First-principles data

At the r2SCAN meta-GGA level, TaCoRuSn (F-43m) shows an energy separation between the spin-up and spin-down valence band maxima of 0.26 eV and a spin splitting between the conduction band edges of 0.09 eV.
According to r²SCAN+rVV10 with HSE06 band edges, Mo at the vanadium position in tetragonal VNbCu6Te8 (P-42m, tetragonal) (in the growth that favours it most) (remark: further charges may be stable) has a formation energy ΔE_f with the Fermi level at the center of the bandgap of 0.32 eV.